DFT results

SnIn₄S₄ [Pa3̄, #205] was studied in r2SCAN+rVV10, where its density equals 4.90 g cm⁻³, its formation energy with respect to competing phases equals -23 meV per atom and its energy of cohesion equals 3.58 eV atom⁻¹. In experiments on SnIn4S4 (cubic), the density is 4.981 g/cm³ (calculated from X-ray cell).
A (100) slab of CoFe₄ [C2/m, #12] (thickness t = 3.5 Å) was studied in PBEsol (remark: doubtful), where its average nearest-neighbor distance equals 2.260 Å, its height difference between the highest and lowest nuclei in the film equals 2.481 Å and its minimum atomic pair distance r_min equals 2.238 Å.
Within r²SCAN, Chevrel-phase Mo₃Se₄ (NM calculation) is found to have a density of 6.45 g cm⁻³, an energy of cohesion of 4.46 eV atom⁻¹ and a density of states at the Fermi energy of 0.50 per eV per atom. In experiments on Mo3Se4 (R-3), the density is 6.8 g/cm³ (X-ray density from lattice parameters).
Within PBEsol, HgBaO₂ [R3̄m, #166] is found to have a G_VRH of 12.05 GPa, an E_VRH of 33.57 GPa, a c11 of 64.23 GPa, a c12 of 31.37 GPa and a c13 of 44.93 GPa.
VNaAs [P4/nmm, #129] was studied in r2SCAN+rVV10, where its largest atom-resolved magnetic moment equals 1.50 μB, its saturation magnetisation μ_0M_s equals 0.00 T, its magnitude of the spin polarisation P at the Fermi energy equals 0.0 % and its magnetic energy difference ΔE = E_other − EFM (lowest-energy other order) equals -134 meV per magnetic atom.
GeHSeF [P2₁, #4] was studied in r²SCAN, where its density equals 3.80 g cm⁻³, its formation energy with respect to competing phases equals 51 meV per atom and its energy of cohesion equals 3.30 eV atom⁻¹.
Within r²SCAN, Pd₆MoTi [P6₃/mmc, #194] is found to have a formation enthalpy of -0.3 eV atom⁻¹.
ordered Rb₀.₅K₀.₅Cl [P4/mmm, #123] was studied in PBE0@PBE, where its computed energy band gap equals 7.2 eV.
Ba2PCl [R-3m] was studied in HSE06@PBE, where its computed minimum direct band gap equals 1.823 eV.
Pd2In3 [P-3m1] was studied in r²SCAN, where its volume equals 20 Å^3/atom.
CdBa [Pm3̄m, #221] was studied in PET-OMAD-S (machine-learned potential), where its volume equals 36 Å^3/atom.
CoK₂O₂ [Pnma, #62] was studied in r²SCAN, where its largest atom-resolved magnetic moment equals 2.17 μB, its saturation magnetisation μ_0M_s equals 0.00 T and its magnetic energy difference ΔE = E_other − EFM (lowest-energy other order) equals -106.9 meV per magnetic atom.